formula; space group; case; functional; result
ZnInON; Pca21; at 300 K; r2SCAN meta-GGA; "cubic forces at classical thermal displacements percent of harmonic 20; four phonon percent of heat carrying phonons scattering 8; tunnelling percent of conductivity 1"
green phase BaDy₂CuO₅; -; at 600 K; r2SCAN meta-GGA; "cubic forces at classical thermal displacements percent of harmonic 21; four phonon percent of heat carrying phonons scattering 10; tunnelling percent of conductivity 26"
KSnAs; P63mc; at 300 K; r²SCAN+rVV10; "cubic forces at classical thermal displacements percent of harmonic 20; four phonon percent of heat carrying phonons scattering 12; tunnelling percent of conductivity 2"
cubic NbNiGa; F4̄3m; at 300 K; r2SCAN meta-GGA; "cubic forces at classical thermal displacements percent of harmonic 12; four phonon percent of heat carrying phonons scattering 6; tunnelling percent of conductivity 0.00"
orthorhombic BaTm₂S₄; Pnma; at 300 K; r²SCAN+rVV10; "cubic forces at classical thermal displacements percent of harmonic 18; four phonon percent of heat carrying phonons scattering 4; tunnelling percent of conductivity 4"
YbAlO₃ perovskite; -; at 300 K; r2SCAN meta-GGA; "cubic forces at classical thermal displacements percent of harmonic 12; four phonon percent of heat carrying phonons scattering 5; tunnelling percent of conductivity 5"
rhombohedral InSiTe; R3̄m; at 600 K; r²SCAN+rVV10; "cubic forces at classical thermal displacements percent of harmonic 24; four phonon percent of heat carrying phonons scattering 33; tunnelling percent of conductivity 1"
hexagonal Ti₄SiN₃; P6₃/mmc; at 600 K; r2SCAN meta-GGA; "cubic forces at classical thermal displacements percent of harmonic 19; four phonon percent of heat carrying phonons scattering 7; tunnelling percent of conductivity 6"
orthorhombic WGe₂; Pnma; at 300 K; r2SCAN meta-GGA; "cubic forces at classical thermal displacements percent of harmonic 12; four phonon percent of heat carrying phonons scattering 4; tunnelling percent of conductivity 1"
tetragonal LaMnO₄; I4₁/amd; at 300 K; r²SCAN+U; "cubic forces at classical thermal displacements percent of harmonic 15; four phonon percent of heat carrying phonons scattering 9; tunnelling percent of conductivity 4"
monoclinic Zn₂Ge₃O₈; C2/m; at 600 K; r2SCAN meta-GGA; "cubic forces at classical thermal displacements percent of harmonic 19; four phonon percent of heat carrying phonons scattering 12; tunnelling percent of conductivity 14"
monoclinic ordered CdSnSb₀.₅As₁.₅; C2; at 300 K; r²SCAN+rVV10; "cubic forces at classical thermal displacements percent of harmonic 19; four phonon percent of heat carrying phonons scattering 19; tunnelling percent of conductivity 1"
monoclinic MnGaTeO₆; C2/c; at 300 K; r²SCAN+U; "cubic forces at classical thermal displacements percent of harmonic 13; four phonon percent of heat carrying phonons scattering 4; tunnelling percent of conductivity 5"
Hf; P6/mmm; at 600 K; r2SCAN meta-GGA; "cubic forces at classical thermal displacements percent of harmonic 18; four phonon percent of heat carrying phonons scattering 19; tunnelling percent of conductivity 2"
MgFe2SnO6; R3; at 600 K; r²SCAN+U; "cubic forces at classical thermal displacements percent of harmonic 20; four phonon percent of heat carrying phonons scattering 7; tunnelling percent of conductivity 12"
Zn2SnSiP4; I-4; at 600 K; r2SCAN meta-GGA; "cubic forces at classical thermal displacements percent of harmonic 22; four phonon percent of heat carrying phonons scattering 14; tunnelling percent of conductivity 1"
orthorhombic Dy₂SnS₅; Pbam; at 300 K; r2SCAN meta-GGA; "cubic forces at classical thermal displacements percent of harmonic 17; four phonon percent of heat carrying phonons scattering 5; tunnelling percent of conductivity 6"
triclinic BiVO(PO₄); P1̄; at 600 K; r²SCAN+U; "cubic forces at classical thermal displacements percent of harmonic 20; four phonon percent of heat carrying phonons scattering 12; tunnelling percent of conductivity 14"
orthorhombic Zn(OH)F; Pnma; at 300 K; r2SCAN meta-GGA; "cubic forces at classical thermal displacements percent of harmonic 22; four phonon percent of heat carrying phonons scattering 11"
rhombohedral Ba₂PCl; R3̄m; at 300 K; r²SCAN+rVV10; "cubic forces at classical thermal displacements percent of harmonic 20; four phonon percent of heat carrying phonons scattering 14; tunnelling percent of conductivity 3"
Ba3NiTa2O9; P-3m1; at 600 K; r²SCAN+U; "cubic forces at classical thermal displacements percent of harmonic 20; four phonon percent of heat carrying phonons scattering 11; tunnelling percent of conductivity 17"
Cu2FeAlO4; P-3m1; at 300 K; r²SCAN+U; "cubic forces at classical thermal displacements percent of harmonic 15; four phonon percent of heat carrying phonons scattering 12; tunnelling percent of conductivity 1"
orthorhombic CaMnSnO₄; Imma; at 600 K; r²SCAN+U; "cubic forces at classical thermal displacements percent of harmonic 23; four phonon percent of heat carrying phonons scattering 9; tunnelling percent of conductivity 18"
orthorhombic ordered Mg₀.₇₅Hg₀.₂₅Se; Pmn2₁; at 300 K; r²SCAN+rVV10; "cubic forces at classical thermal displacements percent of harmonic 25; four phonon percent of heat carrying phonons scattering 22; tunnelling percent of conductivity 6"
monoclinic TbS₂; P2₁/c; at 300 K; r2SCAN meta-GGA; "cubic forces at classical thermal displacements percent of harmonic 15; four phonon percent of heat carrying phonons scattering 5; tunnelling percent of conductivity 6"
CaFe2O4-type BaGd₂O₄; -; at 600 K; r2SCAN meta-GGA; "cubic forces at classical thermal displacements percent of harmonic 22; four phonon percent of heat carrying phonons scattering 11; tunnelling percent of conductivity 22"
monoclinic Fe₂Se₃; C2/m; at 300 K; r2SCAN meta-GGA; "cubic forces at classical thermal displacements percent of harmonic 22; four phonon percent of heat carrying phonons scattering 10; tunnelling percent of conductivity 27"
rhombohedral Ba₂AlTaO₆; R3̄m; at 600 K; r2SCAN meta-GGA; "cubic forces at classical thermal displacements percent of harmonic 20; four phonon percent of heat carrying phonons scattering 9; tunnelling percent of conductivity 23"
Mg6CdZnO8; P4/mmm; at 600 K; r2SCAN meta-GGA; "cubic forces at classical thermal displacements percent of harmonic 19; four phonon percent of heat carrying phonons scattering 14"
Pb2PdCl6; P21/c; at 300 K; r²SCAN+rVV10; "cubic forces at classical thermal displacements percent of harmonic 22; four phonon percent of heat carrying phonons scattering 15; tunnelling percent of conductivity 30"
monoclinic FeTaO₄; P2/c; at 600 K; r²SCAN+U; "cubic forces at classical thermal displacements percent of harmonic 20; four phonon percent of heat carrying phonons scattering 8; tunnelling percent of conductivity 15"
monoclinic MgNiSi₂O₆; C2/c; at 300 K; r²SCAN+U; "cubic forces at classical thermal displacements percent of harmonic 13; four phonon percent of heat carrying phonons scattering 5; tunnelling percent of conductivity 4"